First-principles data

formula  symmetry  case  method  remark  result
monoclinic Al₃AuY₃  C2/m  -  r²SCAN  -  density of states at the Fermi energy 0.62 per eV per atom
cubic AuIn₅S₈  F-43m  n-type carriers  r2SCAN + spin-orbit coupling  The undoped crystal's own electrons and holes change the coefficient by 10 μV/K or more up to 10¹⁸ per cm³ at 300 K, up to 10¹⁹ at 600 K and up to 10¹⁹ at 900 K, and the second set's often at heavier doping and lower temperature too. Those values hang on the gap, and on giving electrons and holes the same relaxation time. r2SCAN usually makes a gap too narrow. HSE06 gives these bands a gap of 0.56 eV  peak relaxation-time-normalized power factor at 300 K with S at least 100 μV K⁻¹ in absolute value 1.1 ×10¹⁰ W/(m K² s)
trigonal BiInIrO₆  P-31c  evaluated at temperature T = 300 K  r²SCAN  -  lattice contribution to the thermal conductivity 1.8 W/(m·K); isotopically pure κph 1.8 W/(m·K); lattice thermal conductivity at a grain size of 100 nm 1.6 W/(m·K); lattice thermal diffusivity αL 0.72 mm²/s; constant-volume heat capacity 2.47 MJ/(m³ K); anharmonic phonon linewidth as a percentage of phonon frequency (weighted by heat capacity) 3.3
orthorhombic AlC₂V₅  Immm  -  phonons alone in r2SCAN, at 300 K  -  r2SCAN electron mean free path at 300 K, including any spin-orbit correction 5.0 nm; ρph(300 K) 34.11 μΩ-cm